Simulation summary

With r2SCAN+rVV10, we obtain for C₁₄H₁₉NO (space group P2₁, no. 4) a density of states effective mass for electrons of 8.6 m0, an effective conduction band density of states (300 K) of 6.3e+20 per cm³, an energy separation between the two lowest conduction bands of 0.00 eV, a mh* of 11 m0, a m*_DOS,h of 7.7 m0 and an effective DOS Nv (T = 300 K) of 5.4e+20 per cm³. Calculations on Cl2 Cs1 O6 Rb1 (space group C2/c, no. 15) with HSE06 yield a calculated minimum direct band gap of 7.26 eV and a calculated Eg^SOC of 7.26 eV.